Q: What does PBE+D3 give for CdEuGeSe4 (#40)?
A: The volume is 26.3 Å³/atom.

Q: What does DFT-r2SCAN give for TiMg3SrN4 (#8)?
A: The shear modulus is 67.8 GPa, the Young's modulus is 170 GPa, the Poisson ratio is 0.25, the density is 3.64 g/cm³, the hydrostatic bulk modulus is 114 GPa and the universal anisotropy index is 0.16.